RPBE run on orthorhombic Al₂OsY (010) surface (Cmcm) finished: RPBE molecular adsorption energy of N₂ = -0.56 eV